Compound, Space group, System, Functional, Result
triclinic B6Ba2O13Zn2, "P-1, no. 2", "(0 0 1) facet, terminated by Zn over 2 O, from the bulk band edges", DFT (r2SCAN), surface IP 6.30 eV
InAl3P4, P-43m, "(110) surface, ending in P over 2 Al, from the bulk band edges", DFT (r2SCAN), surface electron affinity χ 3.84 eV
rhombohedral BaBi3Fe3O12Ti, "R3, no. 146", at a temperature of 300 K, r2SCAN+U, frequency ω at which the normalized cumulative κ_L of 100 nm grains reaches 50% 50 cm^-1; frequency ω at which the normalized cumulative κ_L of 100 nm grains reaches 90% 215 cm^-1
trigonal Cl6CsInNp, "P312, no. 149", -, r2SCAN+U, distance to the convex hull 131 meV per atom; D_calc 3.20 g/cm^3